Simulation summary

Compound  Space group  Theory  Remark  Result
titanium aluminum carbide Ti6AlC4  #63  DFT-r2SCAN  -  44 component of the elastic stiffness tensor in Voigt notation 102 GPa; 55 component of the elastic stiffness tensor in Voigt notation 162 GPa; 66 component of the elastic stiffness tensor in Voigt notation 172 GPa
FeI3  P-31m  DFT (LDA)  doubtful  average volume per atom 28.0 Å^3/atom
Fm-3m Cu(100) on Pa-3 CuS2(100)  -  r²SCAN+rVV10  -  ideal work of separation (W_sep) 1.76 J/m²; shortest film–substrate distance 2.22 Å; work function of Cu minus that of CuS2 -0.678 eV
Sr-Ag-Ga compound Sr5AgGa2  #140  DFT-r2SCAN  -  reflectivity at 450 nm 59 %; reflectivity at 550 nm 63 %; reflectivity at 633 nm 57 %; reflectivity at 650 nm 57 %